DFT results

Crystal, Symmetry, Method, Result
ordered SnS0.75Te0.25, C2/m, PBEsol, volume of the unit cell 405.1 Å³; number of atoms in the cell 16
Co2FeSi, Fm-3m, OFR2, volume of the unit cell 172.8 Å³; number of atoms in the cell 16
RbK2Cu2Cl7, I4/mmm, r2SCAN+rVV10, volume of the unit cell (24 atoms) 572.9 Å³
Nb2Pd2Pt, Cmcm, r2SCAN, volume of the unit cell (Z = 4) 319.4 Å³
Rb2KWS4, I-42m, PET-MAD-S 1.6 (machine-learned potential), volume of the unit cell (Z = 2) 504.1 Å³
Y2Mn3Ru3Al2B2, Cm, r2SCAN, volume of the unit cell (24 atoms) 366.7 Å³; volume per atom 15.28 Å³
Zr3NbN4, Pm-3m, PBEsol, volume of the unit cell 91.65 Å³; number of formula units Z 1; volume per atom 11.46 Å³
NiCu, Pmmn, PBEsol, volume of the unit cell (4 atoms) 43.27 Å³